Computed values

optB86b-vdW predicts that BSF in P3c1 has a cell volume V of 598.9 Å³ and a number of formula units Z of 14.
r2SCAN predicts that B$_{5}$C$_{38}$N$_{5}$ in No. 8 has a unit cell volume (Z = 2) of 889.0 Å³ and a volume per atom of 9.260 Å³.
r²SCAN+rVV10 predicts that tetragonal lithium indium oxide has a volume of the unit cell of 171.8 Å³ and a number of atoms in the cell of 16.
PET-OMat-S (machine-learned potential) gives Ti$_{5}$Ru$_{4}$Pd in No. 123 a volume of the conventional unit cell of 148.7 Å³ and a number of atoms in the cell of 10.